DFT results

Crystal, Space group, Functional, Result
In2Al4As5Sb, P3m1, GGA-PBEsol, unit cell volume (Z = 1) 306.9 Å³
Ge2Mo3C3Sn2, P3m1, vdW-DF-cx, cell volume V 176.4 Å³; number of formula units Z 1
Nb3PtS8, P-3m1, r2SCAN+D3(BJ), volume of the conventional unit cell (12 atoms) 234.9 Å³
Ca2Sc2Si2O, I4/mmm, r2SCAN-L, volume of the conventional unit cell 283.3 Å³; number of atoms in the cell 14; volume per atom 20.24 Å³
Sr2GeS4, Ama2, r²SCAN, unit-cell volume (Z = 4) 726.3 Å³
Nb3NiSi2, P21/m, r²SCAN, conventional cell volume (Z = 4) 360.0 Å³
Rb2KInI2Br2, P2/m, r²SCAN, volume of the unit cell 347.0 Å³; number of atoms in the cell 8
Zn4As2IBr, I-4, rev-vdW-DF2, unit cell volume 425.0 Å³; number of formula units Z 2; volume per atom 26.57 Å³
MgAgAlSe3, Cm, HSE06, cell volume 304.0 Å³; number of formula units Z 2
CoGe13Si17P, Pm, r²SCAN, cell volume V 665.3 Å³; number of formula units Z 1
Mn8VSi15O40, P-1, r2SCAN+U, unit-cell volume 629.1 Å³; number of formula units Z 1
Cu3AsS2Se2, C2, GGA-PBEsol, volume of the conventional unit cell (16 atoms) 309.3 Å³; volume per atom 19.33 Å³
tetragonal LaC2, I4/mmm, r²SCAN, cell volume 102.6 Å³; number of atoms in the cell 6
Zn4TiO5, Cmc21, r2SCAN+U, volume of the unit cell 1848 Å³; number of atoms in the cell 160
VSe2, R3m, rev-vdW-DF2, "unit cell volume (hexagonal axes, Z = 6) 352.9 Å³"
In3Ga3P5Sb, Pm, PET-OMat-S (machine-learned potential), unit cell volume (12 atoms) 300.3 Å³
In3Al2P3Sb2, R3m, SevenNet-0 (machine-learned potential), cell volume V (hexagonal axes) 830.2 Å³; number of formula units Z 3
cubic RbCdF3, -, GGA-PBE, unit cell volume (Z = 1) 91.15 Å³
CdZnSc4O8, F-43m, PET-OMAD-S (machine-learned potential), unit cell volume 690.1 Å³; number of atoms in the cell 56
In4NI, P3m1, LDA, conventional cell volume 276.5 Å³; number of atoms in the cell 12
BeHF, I212121, GGA-PBEsol, unit cell volume 126.4 Å³; number of atoms in the cell 12
Mg3TiNi8Ge4, Pm-3m, r²SCAN, unit-cell volume (Z = 1) 199.2 Å³
ScVAs2Cl2, Pm, PBE+D3(BJ), unit cell volume 127.6 Å³; number of formula units Z 1
Nb3Al2, I4/mmm, r²SCAN, volume of the unit cell (10 atoms) 171.4 Å³; volume per atom 17.14 Å³
Al2YScO6, P3m1, GGA-PBE, volume of the conventional unit cell 110.8 Å³; number of formula units Z 1
Ga12Al11ReN24, R3, r²SCAN, volume of the conventional unit cell (hexagonal axes) 1584 Å³; number of atoms in the cell 144
Cd3S2Te, I4/mmm, LDA, unit-cell volume 259.1 Å³; number of atoms in the cell 12
Ga2Al2SiGeO10, P1, GGA-PBE, unit cell volume 384.9 Å³; number of formula units Z 2
Ca5As3, P63/mcm, r2SCAN+rVV10, cell volume V 416.5 Å³; number of formula units Z 2; volume per atom 26.03 Å³
Hf3SnO8, P2, r2SCANh, volume of the unit cell 145.1 Å³; number of atoms in the cell 12; volume per atom 12.09 Å³
Al5As3Se3, Pmm2, GGA-PBEsol, volume of the unit cell (Z = 1) 262.0 Å³
gamma-MoC, P-6m2, MACE-MPA-0 (machine-learned potential), cell volume 20.56 Å³; number of atoms in the cell 2